| Compound | Space group | Theory | Result |
|---|---|---|---|
| La2MgMnNi8 | I-42d | DFT-r2SCAN | conventional cell volume 701.8 Å³; number of formula units Z 4 |
| Fe2Co2Pd5Au3 | Cm | DFT-PBEsol | conventional cell volume (24 atoms) 340.0 Å³ |
| Cd5TeS4 | I-4 | DFT-HSE06 | conventional cell volume 543.4 Å³; number of atoms in the cell 20 |
| LiLuNiPb | F-43m | PET-OMat-S (machine-learned potential) | conventional cell volume 281.7 Å³; number of formula units Z 4; volume per atom 17.61 Å³ |